Calculated properties

Q: What does r²SCAN+rVV10 with HSE06 band edges give for a vertical WSeTe/CdI2 heterostructure of monolayers?
A: The electron barrier from the lower sheet into the upper is 0.388 eV.

Q: What does r²SCAN+U give for SrLaCoMnO6 in Cm?
A: The hole mass (along b) is 0.58 m_e, the hole mass (along c) is 0.74 m_e and the hole mass (normal to the bc plane) is 47 m_e.

Q: What does r²SCAN+rVV10 give for ZnInCl3 in P1?
A: The energy above hull is 11 meV/atom, the cohesive energy is 2.90 eV/atom and the density is 3.61 g/cm³.

Q: What does r²SCAN give for Na2PaNpO6 in P2_1/c?
A: The nearest neighbours (Np–O) is 2.09 Å, the nearest neighbours (Pa–O) is 2.11 Å and the nearest neighbours (Na–O) is 2.38 Å.

Q: What does r²SCAN give for NbRuRhIr in Pmmm?
A: The states at Fermi level with spin-orbit coupling is 0.69 per eV per atom and the cohesive energy with spin-orbit coupling is 6.52 eV/atom.

Q: What does r²SCAN give for LaCuAl3 in I4mm (remark: metallic, and in good metals electrons carry most of the heat)?
A: The electronic thermal conductivity by Wiedemann Franz at 300 K is 51 W/(m K), the bulk over shear modulus is 1.49, the longitudinal sound speed is 5.82 km/s, the transverse sound speed is 3.47 km/s, the mean sound speed is 3.84 km/s, the Debye temperature is 424 K and the minimum lattice thermal conductivity is 0.98 W/(m K).

Q: What does HSE06 give for RbNa2PuF6 in R3?
A: The calculated least direct gap is 3.77 eV.

Task: estimate the r²SCAN with HSE06 band edges result for Mg on Zn's site in ZnO in F-43m (in the growth that favours it most).
Answer: formation energy with Fermi level in mid gap 0.14 eV

Q: What does r²SCAN give for YScO2(O2) in Cm (at T = 300 K)?
A: The lattice thermal conductivity is 12 W/(m K), the isotopically pure lattice thermal conductivity is 12 W/(m K), the lattice thermal conductivity in 100 nm grains is 8.2 W/(m K), the lattice thermal diffusivity is 4.6 mm²/s, the isochoric heat capacity is 2.71 MJ/(m³ K) and the heat capacity weighted anharmonic linewidth percent of frequency is 1.6.

Task: estimate the perturbation theory (r²SCAN) result for CuHg2AlS4 in I-4.
Answer: electronic permittivity, as AMSET was given it 8.5

Task: estimate the r²SCAN result for Gd8BiAl7O24 in P-1.
Answer: shear modulus 87 GPa and Young's modulus 226 GPa

Task: estimate the PBEsol result for Zn2Ge2Bi3As in C2 (same cell size and shape as Zn2Sn2Bi3As).
Answer: calculated band gap 0.00 eV